First-principles data

bismuthinite (bismuth sulfide), uniaxial strain ε = -0.8% along [001] by rVV10 => lowest zone-center optical phonon frequency (negative if imaginary) 16.24 cm-1